DFT results

BaUTe4 (C2/m, no. 12), at 300 K by r²SCAN+rVV10 → 50% quantile of the κ_L-weighted phonon frequency distribution for a 100 nm grain size 41 cm^-1, 90% quantile of the κ_L-weighted phonon frequency distribution for a 100 nm grain size 93 cm^-1
Ga2VMoO6 (C2/c, no. 15), at 600 K by r²SCAN+U → 50% quantile of the κ_L-weighted phonon frequency distribution for a 100 nm grain size 79 cm^-1, 90% quantile of the κ_L-weighted phonon frequency distribution for a 100 nm grain size 244 cm^-1
CdSe (P6_3/m, no. 176), at 300 K by r²SCAN+rVV10 → 50% quantile of the κ_L-weighted phonon frequency distribution for a 100 nm grain size 27 cm^-1, 90% quantile of the κ_L-weighted phonon frequency distribution for a 100 nm grain size 101 cm^-1
CsMnP (P4/nmm, no. 129), at 300 K by r²SCAN+rVV10 → 50% quantile of the κ_L-weighted phonon frequency distribution for a 100 nm grain size 52 cm^-1, 90% quantile of the κ_L-weighted phonon frequency distribution for a 100 nm grain size 167 cm^-1
SrNi3(CO3)4 (R32), at 300 K by r²SCAN+U → 50% quantile of the κ_L-weighted phonon frequency distribution for a 100 nm grain size 86 cm^-1, 90% quantile of the κ_L-weighted phonon frequency distribution for a 100 nm grain size 199 cm^-1
BaSr2Bi2 (P-3m1, no. 164), at 300 K by r²SCAN+rVV10 → 50% quantile of the κ_L-weighted phonon frequency distribution for a 100 nm grain size 35 cm^-1, 90% quantile of the κ_L-weighted phonon frequency distribution for a 100 nm grain size 63 cm^-1
MoGe2 (Pnma, no. 62), at 300 K by r2SCAN meta-GGA → 50% quantile of the κ_L-weighted phonon frequency distribution for a 100 nm grain size 122 cm^-1, 90% quantile of the κ_L-weighted phonon frequency distribution for a 100 nm grain size 210 cm^-1
SrAg(SeO3)2 (C2/c, no. 15), at 600 K by r2SCAN meta-GGA → 50% quantile of the κ_L-weighted phonon frequency distribution for a 100 nm grain size 47 cm^-1, 90% quantile of the κ_L-weighted phonon frequency distribution for a 100 nm grain size 161 cm^-1
RuOF3 (P212121), at 300 K by r2SCAN meta-GGA → 50% quantile of the κ_L-weighted phonon frequency distribution for a 100 nm grain size 68 cm^-1, 90% quantile of the κ_L-weighted phonon frequency distribution for a 100 nm grain size 280 cm^-1
BaCa4Te5 (C2/m), at 300 K by r²SCAN+rVV10 → 50% quantile of the κ_L-weighted phonon frequency distribution for a 100 nm grain size 53 cm^-1, 90% quantile of the κ_L-weighted phonon frequency distribution for a 100 nm grain size 93 cm^-1
VSF3 (P21/c), at 300 K by r²SCAN+U → 50% quantile of the κ_L-weighted phonon frequency distribution for a 100 nm grain size 52 cm^-1, 90% quantile of the κ_L-weighted phonon frequency distribution for a 100 nm grain size 190 cm^-1
CsGdZnSe3 (Cmcm), at 300 K by r²SCAN+rVV10 → 50% quantile of the κ_L-weighted phonon frequency distribution for a 100 nm grain size 45 cm^-1, 90% quantile of the κ_L-weighted phonon frequency distribution for a 100 nm grain size 137 cm^-1
ZnAlPS (R3m, no. 160), at 300 K by r2SCAN meta-GGA → 50% quantile of the κ_L-weighted phonon frequency distribution for a 100 nm grain size 105 cm^-1, 90% quantile of the κ_L-weighted phonon frequency distribution for a 100 nm grain size 233 cm^-1
ZrS (P4/nmm), at 300 K by r2SCAN meta-GGA → 50% quantile of the κ_L-weighted phonon frequency distribution for a 100 nm grain size 93 cm^-1, 90% quantile of the κ_L-weighted phonon frequency distribution for a 100 nm grain size 241 cm^-1
CaMg2Bi2 (P-3m1), at 300 K by r²SCAN+rVV10 → 50% quantile of the κ_L-weighted phonon frequency distribution for a 100 nm grain size 45 cm^-1, 90% quantile of the κ_L-weighted phonon frequency distribution for a 100 nm grain size 79 cm^-1
NaYMgWO6 (P21), at 300 K by r2SCAN meta-GGA → 50% quantile of the κ_L-weighted phonon frequency distribution for a 100 nm grain size 68 cm^-1, 90% quantile of the κ_L-weighted phonon frequency distribution for a 100 nm grain size 187 cm^-1
ScAsS3 (Pnma, no. 62), at 600 K by r²SCAN+rVV10 → 50% quantile of the κ_L-weighted phonon frequency distribution for a 100 nm grain size 77 cm^-1, 90% quantile of the κ_L-weighted phonon frequency distribution for a 100 nm grain size 165 cm^-1
Ba2GeO4 (P2_1/c, no. 14), at 300 K by r2SCAN meta-GGA → 50% quantile of the κ_L-weighted phonon frequency distribution for a 100 nm grain size 44 cm^-1, 90% quantile of the κ_L-weighted phonon frequency distribution for a 100 nm grain size 352 cm^-1
BaY2Si2O7F2 (P-1, no. 2), at 600 K by r2SCAN meta-GGA → 50% quantile of the κ_L-weighted phonon frequency distribution for a 100 nm grain size 59 cm^-1, 90% quantile of the κ_L-weighted phonon frequency distribution for a 100 nm grain size 335 cm^-1
AgIn5Se8 (P-42m, no. 111), at 300 K by r²SCAN+rVV10 → 50% quantile of the κ_L-weighted phonon frequency distribution for a 100 nm grain size 40 cm^-1, 90% quantile of the κ_L-weighted phonon frequency distribution for a 100 nm grain size 69 cm^-1
SrCa2P2 (P-3m1, no. 164), at 600 K by r²SCAN+rVV10 → 50% quantile of the κ_L-weighted phonon frequency distribution for a 100 nm grain size 69 cm^-1, 90% quantile of the κ_L-weighted phonon frequency distribution for a 100 nm grain size 235 cm^-1
Ba4In2Se2S5 (P4/mbm), at 300 K by r²SCAN+rVV10 → 50% quantile of the κ_L-weighted phonon frequency distribution for a 100 nm grain size 40 cm^-1, 90% quantile of the κ_L-weighted phonon frequency distribution for a 100 nm grain size 99 cm^-1
Lu2O3 (R-3c, no. 167), at 300 K by r2SCAN meta-GGA → 50% quantile of the κ_L-weighted phonon frequency distribution for a 100 nm grain size 78 cm^-1, 90% quantile of the κ_L-weighted phonon frequency distribution for a 100 nm grain size 165 cm^-1
alpha-Cu3V2O8 (P-1, no. 2), at 600 K by r2SCAN meta-GGA → 50% quantile of the κ_L-weighted phonon frequency distribution for a 100 nm grain size 96 cm^-1, 90% quantile of the κ_L-weighted phonon frequency distribution for a 100 nm grain size 303 cm^-1